Computed values

With r²SCAN, we obtain for Al3 Pd1 Si2 Zr3 in P-62m a wavelength at the reflectance minimum of 460 nm and a reflectivity at the dip of 46 %.
With r2SCAN+U shifted to the HSE06 gap, we obtain for Co1 Cr1 O8 P2 in P21/m a computed E_onset − Eg of 0.12 eV, an optical absorption edge at 10 μm⁻¹ (direct transitions only) of 2.52 eV, a 589 nm absorption coefficient due to k-conserving transitions of 0.00 per μm and a limiting efficiency of a 0.5-micrometre-thick solar cell based on the direct absorption spectrum of 13.4 %.
With r²SCAN, we obtain for the (100) facet of N4 Na2 O12 Pd1 in P21/c (terminated by O over O and N) a scalar surface stress ½ Tr f (positive if tensile) of 0.2 N/m.
Calculations on Mo1 W2 in Cmcm with EAM (force field) yield a V/N of 15.9 Å^3/atom.